Computed values

Ni₇GeSi₂ (I4/mmm) by DFT (r2SCAN) => volume of the conventional unit cell (Z = 2) 233.4 Å³, volume per atom 11.67 Å³
ZnMnAs₂O₇ (P2₁/c) by r2SCAN+U => volume of the conventional unit cell (44 atoms) 538.6 Å³
B3 titanium(III) nitride by GFN1-xTB (tight binding) => unit cell volume (8 atoms) 83.54 Å³
CaGa₂Ge (P4/mmm) by DFT (r2SCAN) => unit cell volume (4 atoms) 80.17 Å³
Cs₃Tl₂Cl₅ (P4/mmm) by r2SCAN+rVV10 => unit cell volume 312.2 Å³, number of atoms in the cell 10
LaFeI₅Br (P1) by r2SCAN+U+rVV10 => volume of the unit cell (8 atoms) 317.6 Å³
Ba₂CaZn₃O₃S₃ (R3) by LC-ωPBE => conventional cell volume (hexagonal axes) 704.1 Å³, number of formula units Z 3, volume per atom 19.56 Å³
RbMgAgTe₂ (I-4m2) by mBEEF => volume of the unit cell (Z = 2) 327.0 Å³
CdHgZn₂Sn₄Sb₈ (C2) by MACE-MPA-0 (machine-learned potential) => volume of the conventional unit cell 1092 Å³, number of atoms in the cell 32, volume per atom 34.13 Å³
YSc₃P₃ (P2₁3) by DFT (r2SCAN) => cell volume 529.5 Å³, number of atoms in the cell 28, volume per atom 18.91 Å³
Tl₃TaS₄ (I-43m) by DFT-PBEsol => volume of the unit cell 437.9 Å³, number of formula units Z 2
CeLuPaO6 (Imm2) by r2SCAN+U => unit cell volume (Z = 2) 231.3 Å³
V₆Zn₂C (I4/mmm) by hybrid DFT (HSE06) => unit cell volume 225.2 Å³, number of atoms in the cell 18, volume per atom 12.51 Å³
RuCu₄Al₇ (Pmmm) by DFT-PBE => cell volume 194.3 Å³, number of atoms in the cell 12, volume per atom 16.19 Å³
Pt₁₃Ag₃ (P-6m2) by DFT (r2SCAN) => unit cell volume (16 atoms) 249.3 Å³, volume per atom 15.58 Å³
SbN₉ (R-3) by DFT (LDA) => cell volume (hexagonal axes) 776.0 Å³, number of formula units Z 6